DFT results

## Rh5Co in P4/mmm, at 3 GPa
PBEsol+DMFT results
γel: 35.370 mJ/(mol K²)

## LaYAl in P-6m2, hexagonal
r2SCAN results
E_above_hull: 63 meV/atom
crystal binding energy relative to isolated atoms: 4.16 eV per atom
DOS(EF): 0.95 per eV per atom
band value of the electronic specific heat coefficient: 6.69 mJ/(mol K²)
crystal density: 4.91 g/cm3